NaIn in Fd-3m, +1.2% biaxial strain in the (001) plane | DFT-PBE | N(E) within ~0.2 eV of E_F 0.255 states/eV per atom | ⟨v_F⟩ 7.308 10⁵ m/s | E_strain 0.205 meV atom⁻¹ | mean biaxial stress (tension positive) 0.230 GPa
Li3Ti4F18 in R-3, #148 | DFT (r2SCAN) (remark: the magnetic order is undecided) | site magnetic moment (max.) 0.65 μ_B | magnetization 0.03 T
Be4TeS3 in P-43m | PBE0@PBE | theoretical energy band gap 3.25 eV
antiperovskite Sc3InC in Pm-3m, #221 | DFT-PBE | D_calc 4.60 g cm⁻³ | energy relative to competing phases -202 meV atom⁻¹ | cohesive energy (E_coh) 5.19 eV/atom | N(E_F) 0.09 per eV per atom